[r²SCAN] Mn2Au3 (space group C2/m): ωp = 4.83 eV, RMS Fermi velocity = 7.12 ×10⁵ m/s, interconnect figure of merit ρλ = 15.7 ×10⁻¹⁶ Ω m², min. plasma freq. = 4.70 eV, plasma frequency along the direction where it is highest = 5.02 eV, ρλ along the most favorable axis = 14.5 ×10⁻¹⁶ Ω m²